## K9NTe3 (Pm-3m)
PBE0-1/3 results
cell volume V (Z = 1): 478.9 Å³

## RbCdBr3 (I4/mcm)
r2SCAN results
unit cell volume (20 atoms): 652.0 Å³

## BCuPt2 (Cmcm)
r2SCAN results
cell volume V (16 atoms): 198.4 Å³
volume per atom: 12.40 Å³

## Ag4Cu (Immm)
r2SCAN results
unit cell volume (Z = 2): 161.8 Å³
volume per atom: 16.18 Å³